Calculated properties

crystal; symmetry; method; volume of the unit cell (60 atoms) [Å³]; volume per atom [Å³]
CuWO3; Cmmm; r2SCAN meta-GGA; 786.0; 13.10